1. strontium aluminum fluoride (SrAlF5) (P21/c, no. 14), point defect Be_Al, Wyckoff site 4e at 0.3, 0.21, 0.66, growth conditions giving the lowest defect formation energy: r²SCAN with HSE06 band edges E_form at the VBM (q = +2) 2.00 eV, E_form at the VBM (q = +1) 1.41 eV, E_form at the VBM (q = 0) 2.62 eV, E_form at the VBM (q = -1) 4.47 eV
2. ZnAl10O16 (R3m, no. 160), point defect Ni_Zn, Δμ at the growth limit of lowest defect ΔHf: r²SCAN with HSE06 band edges (remark: further charges may be stable) E_form at the VBM (q = +1) -1.41 eV, E_form at the VBM (q = 0) 0.45 eV, E_form at the VBM (q = -1) 5.61 eV, E_form at the VBM (q = -2) 12.41 eV
3. silicon disulfide (SiS2) (P21/c, no. 14), point defect Si_S, Wyckoff site 4e at 0.23, 0.61, 0.51, growth conditions giving the lowest defect formation energy: r²SCAN+rVV10 with HSE06 band edges (remark: further charges may be stable) E_form at the VBM (q = +4) 0.20 eV, E_form at the VBM (q = +3) 0.21 eV, E_form at the VBM (q = +2) 0.48 eV, E_form at the VBM (q = +1) 1.14 eV, E_form at the VBM (q = 0) 2.62 eV, E_form at the VBM (q = -1) 5.32 eV
4. iodosyl sulfate (SI2O6) (C2/c, no. 15), point defect C_O, Wyckoff site 8f, x = 0.02, y = 0.36, z = 0.15, chemical potentials fixed by the decomposition phases: r²SCAN+rVV10 with HSE06 band edges (remark: further charges may be stable) E_form at the VBM (q = 0) 9.07 eV, E_form at the VBM (q = -1) 10.61 eV, E_form at the VBM (q = -2) 12.60 eV